Compound; Symmetry; Theory; Result
rhombohedral Ca2La3Sb3O14; R-3m, No. 166; r2SCAN meta-GGA; "second-order elastic constant C11 275 GPa; second-order elastic constant C12 98.6 GPa; second-order elastic constant C13 99.4 GPa; second-order elastic constant C33 239 GPa; second-order elastic constant C44 87.3 GPa; second-order elastic constant C14 13.3 GPa"
Pr2Ta2O7Cl2; C2/m; r2SCAN meta-GGA; second-order elastic constant C46 2.8 GPa
SrCaAu2Bi2; P-3m1; r²SCAN+rVV10; "second-order elastic constant C11 120 GPa; second-order elastic constant C12 67.6 GPa; second-order elastic constant C13 20.7 GPa; second-order elastic constant C33 54.7 GPa; second-order elastic constant C44 21.1 GPa; second-order elastic constant C14 8.1 GPa"
monoclinic CrNbMoO6; C2/c, No. 15; r²SCAN+U; "second-order elastic constant C44 71.9 GPa; second-order elastic constant C55 136 GPa; second-order elastic constant C66 97.9 GPa; second-order elastic constant C15 9.0 GPa; second-order elastic constant C25 -1.3 GPa; second-order elastic constant C35 11.4 GPa"
orthorhombic FeCo5; Cmmm, No. 65; r2SCAN meta-GGA; "second-order elastic constant C11 243 GPa; second-order elastic constant C12 178 GPa; second-order elastic constant C13 192 GPa; second-order elastic constant C22 258 GPa; second-order elastic constant C23 176 GPa; second-order elastic constant C33 246 GPa"
tetragonal CrTaO4; I41md, No. 109; r²SCAN+U; "second-order elastic constant C11 490 GPa; second-order elastic constant C12 28.4 GPa; second-order elastic constant C13 155 GPa; second-order elastic constant C33 453 GPa; second-order elastic constant C44 120 GPa; second-order elastic constant C66 46.0 GPa"
La6As2P3Te; C2/m; r²SCAN+rVV10; second-order elastic constant C46 -9.8 GPa
CdSO4·H2O; P21/c; r2SCAN meta-GGA; "second-order elastic constant C44 18.2 GPa; second-order elastic constant C55 26.6 GPa; second-order elastic constant C66 26.2 GPa; second-order elastic constant C15 17.0 GPa; second-order elastic constant C25 -5.8 GPa; second-order elastic constant C35 -0.3 GPa"